Crystal, Space group, Functional, Unscreened free-carrier plasma energy ħω_p [eV], Smallest eigenvalue of the unscreened plasma frequency tensor [eV], Lowest bulk plasmon energy [eV], Localised surface plasmon Q factor (−ε1/ε2) for 633 nm light, Solar absorptivity of the opaque material [%], Visible light transmission (VLT) through a 10 nm film [%]
Al2ZnTi3, P4/mmm, r²SCAN, 4.08, 3.20, 16.05, 0.00, 43, 26